Calculated properties

Within r²SCAN, Ag substituting for Co (next to 4 Mn and 8 Ni) in MnFeCo2Ni4 (P4/mmm) (1 in 8) is found to have a mean distance from the doped site to its 12 nearest neighbours of 2.597 Å.